At the r2SCAN meta-GGA level, LaCrFeP2 (I-4m2) shows an average Bader volume of La of 21.4 Å^3, an average Bader volume of Cr of 10.7 Å^3, an average Bader volume of Fe of 11.9 Å^3 and an average Bader volume of P of 20.3 Å^3. At the r²SCAN+rVV10 level, Rb2NaNpS4 (P2/m) shows an average Bader volume of Rb of 27.7 Å^3, an average Bader volume of Na of 9.2 Å^3, an average Bader volume of Np of 18.7 Å^3 and an average Bader volume of S of 33.5 Å^3.